DFT results

| crystal | symmetry | method | result |
|---|---|---|---|
| In3PAsSb | No. 6 | PET-MAD-S 1.6+D3(BJ) (machine-learned potential) | volume of the conventional unit cell 348.1 Å³; number of atoms in the cell 12 |
| MnNa2Ge2Se6 | No. 140 | HSEsol | volume of the conventional unit cell 1177 Å³; number of atoms in the cell 44 |
| MoWTe4 | No. 31 | PBE+D3(BJ) | volume of the conventional unit cell 291.2 Å³; number of formula units Z 2; volume per atom 24.27 Å³ |
| InBa2P2 | No. 36 | r2SCAN | volume of the conventional unit cell (20 atoms) 648.4 Å³ |
| ZnCdGe2O6 | No. 146 | MACE-MPA-0 (machine-learned potential) | volume of the conventional unit cell (hexagonal axes) 334.2 Å³; number of formula units Z 3 |
| Mg2BaSb2 | No. 139 | PBEsol | volume of the conventional unit cell 297.6 Å³; number of formula units Z 2 |
| filled skutterudite Os4LaAs12 | - | r2SCAN | volume of the conventional unit cell (34 atoms) 630.7 Å³ |
| GaPtSi | No. 129 | r2SCAN | volume of the conventional unit cell (6 atoms) 99.78 Å³ |
| C4H6N6O3 | No. 15 | HSE06+D3 | volume of the conventional unit cell 733.9 Å³; number of atoms in the cell 76; volume per atom 9.656 Å³ |
| TaGe | No. 194 | LDA | volume of the conventional unit cell (4 atoms) 83.90 Å³; volume per atom 20.98 Å³ |
| MnLiCsTe2 | No. 119 | r²SCAN+rVV10 | volume of the conventional unit cell 317.6 Å³; number of atoms in the cell 10 |
| KAuO2 | Pmmm | r²SCAN+rVV10 | volume of the conventional unit cell (4 atoms) 61.52 Å³ |
| MgCa2Na4Ge2N6 | No. 12 | r2SCAN | volume of the conventional unit cell 401.4 Å³; number of formula units Z 2 |
| tetragonal pentamolybdenum trisilicide | No. 140 | MACE-MPA-0 (a learned potential that was trained on PBE), at its own relaxed structure and not DFT's | volume of the conventional unit cell (Z = 4) 456.3 Å³ |
| FeGe2 | Fmmm | SevenNet-0 (machine-learned potential) | volume of the conventional unit cell 346.9 Å³; number of atoms in the cell 24 |
| CsMg4SbBi2 | No. 123 | LDA | volume of the conventional unit cell 245.9 Å³; number of atoms in the cell 8; volume per atom 30.74 Å³ |
| Ti5C2N3 | No. 166 | MACE-MPA-0 (machine-learned potential) | volume of the conventional unit cell (hexagonal axes) 293.4 Å³; number of formula units Z 3 |
| Co3TaSc2 | No. 123 | MACE-MPA-0 (machine-learned potential) | volume of the conventional unit cell (Z = 1) 89.80 Å³ |
| SnMg2GeO4 | No. 6 | SevenNet-l3i5 (machine-learned potential) | volume of the conventional unit cell 127.3 Å³; number of atoms in the cell 8 |
| PtNi | No. 6 | r2SCAN | volume of the conventional unit cell 585.2 Å³; number of formula units Z 22 |
| Ag3VO4 (silver orthovanadate) | No. 9 | HSEsol | volume of the conventional unit cell 469.4 Å³; number of formula units Z 4; volume per atom 14.67 Å³ |
| Ni12Pt3Fe | No. 123 | PBEsol | volume of the conventional unit cell (Z = 1) 182.4 Å³ |
| AlBN2 | No. 156 | MACE-MPA-0 (machine-learned potential) | volume of the conventional unit cell 33.14 Å³; number of atoms in the cell 4 |
| rutile titanium dioxide | No. 136 | PBEsol | volume of the conventional unit cell 62.06 Å³; number of formula units Z 2 |
| ZrTe5 (zirconium pentatelluride) | No. 63 | rev-vdW-DF2 | volume of the conventional unit cell 803.8 Å³; number of atoms in the cell 24; volume per atom 33.49 Å³ |
| Sn2Rb2O5 | No. 123 | PBE | volume of the conventional unit cell (Z = 1) 152.7 Å³ |
| PbHfO3 (lead hafnate) | No. 161 | r2SCAN | volume of the conventional unit cell (hexagonal axes) 427.2 Å³; number of atoms in the cell 30; volume per atom 14.24 Å³ |
| Ba2CuTe3 | Cmcm | r2SCAN | volume of the conventional unit cell (Z = 24) 5430 Å³ |
| Al3InO6 | No. 146 | r2SCAN | volume of the conventional unit cell (hexagonal axes, 30 atoms) 282.7 Å³ |
| Ti2Sc2O7 | No. 8 | r2SCAN | volume of the conventional unit cell (Z = 2) 270.6 Å³ |
| AlIn2Au8 | No. 71 | r2SCAN | volume of the conventional unit cell (22 atoms) 408.8 Å³; volume per atom 18.58 Å³ |
| W3Mg2O8 | No. 186 | r2SCAN | volume of the conventional unit cell 287.0 Å³; number of formula units Z 2 |